Ni3O8Te (P2) by r2SCAN+U -> elastic stiffness C11 236 GPa, elastic stiffness C12 131 GPa, elastic stiffness C13 115 GPa, elastic stiffness C22 292 GPa, elastic stiffness C23 126 GPa, elastic stiffness C33 324 GPa
Au3CuLa2 (Pmm2) by DFT-r2SCAN -> elastic stiffness C11 86.1 GPa, elastic stiffness C12 58.0 GPa, elastic stiffness C13 54.8 GPa, elastic stiffness C22 130 GPa, elastic stiffness C23 111 GPa, elastic stiffness C33 133 GPa
Cl15FeZr6 (Im-3m) by r2SCAN+rVV10 -> elastic stiffness C11 83.0 GPa, elastic stiffness C12 15.4 GPa, elastic stiffness C44 17.1 GPa
Mn9Nb2Sc (C2/m) by DFT-r2SCAN -> elastic stiffness C46 2.5 GPa
LiMgRbS2 (I-4m2) by DFT-r2SCAN -> elastic stiffness C11 71.3 GPa, elastic stiffness C12 8.9 GPa, elastic stiffness C13 13.5 GPa, elastic stiffness C33 44.8 GPa, elastic stiffness C44 9.2 GPa, elastic stiffness C66 24.2 GPa
C15H13BrN2 (P-1) by r2SCAN+rVV10 -> elastic stiffness C44 2.8 GPa, elastic stiffness C55 8.7 GPa, elastic stiffness C66 3.2 GPa, elastic stiffness C14 0.7 GPa, elastic stiffness C15 2.2 GPa, elastic stiffness C16 0.3 GPa
Ba2GeIn2 (C2/m) by DFT-r2SCAN -> elastic stiffness C44 25.6 GPa, elastic stiffness C55 20.6 GPa, elastic stiffness C66 21.6 GPa, elastic stiffness C15 -1.3 GPa, elastic stiffness C25 1.5 GPa, elastic stiffness C35 -12.7 GPa
Al2CS (P-4m2) by DFT-r2SCAN -> elastic stiffness C11 263 GPa, elastic stiffness C12 21.7 GPa, elastic stiffness C13 82.8 GPa, elastic stiffness C33 201 GPa, elastic stiffness C44 91.5 GPa, elastic stiffness C66 38.9 GPa
BBi2Ti4 (I4/m) by DFT-r2SCAN -> elastic stiffness C16 6.3 GPa
LiTa3O8 (C2/c) by DFT-r2SCAN -> elastic stiffness C11 202 GPa, elastic stiffness C12 81.8 GPa, elastic stiffness C13 83.2 GPa, elastic stiffness C22 195 GPa, elastic stiffness C23 65.6 GPa, elastic stiffness C33 229 GPa
C30H34O2 (P-1) by r2SCAN+rVV10 -> elastic stiffness C11 28.3 GPa, elastic stiffness C12 3.7 GPa, elastic stiffness C13 6.6 GPa, elastic stiffness C22 24.6 GPa, elastic stiffness C23 8.3 GPa, elastic stiffness C33 21.4 GPa
Cu2FeInS4 (I-42m) by DFT-r2SCAN -> elastic stiffness C11 103 GPa, elastic stiffness C12 70.7 GPa, elastic stiffness C13 67.4 GPa, elastic stiffness C33 99.6 GPa, elastic stiffness C44 35.7 GPa, elastic stiffness C66 39.5 GPa